Calculated properties

With DFT-r2SCAN, we obtain for Al2Ni6Y3 (No. 229) a volume of the conventional unit cell (Z = 4) of 700.5 Å³.
Calculations on HfMgOs2 (No. 225) with DFT-PBEsol yield a volume of the conventional unit cell (Z = 4) of 252.6 Å³ and a volume per atom of 15.79 Å³.
Calculations on BaLa2O8Th2 (No. 166) with DFT-r2SCAN yield a volume of the conventional unit cell (hexagonal axes, Z = 3) of 638.8 Å³.
Calculations on AlHf3Ti5 (No. 190) with DFT-r2SCAN yield a volume of the conventional unit cell (Z = 2) of 340.9 Å³.